Calculated properties

Within r²SCANh, orthorhombic Cu₂MgTiS₂Se₂ [Fmm2] is found to have a volume of the conventional unit cell (Z = 4) of 676.0 Å³.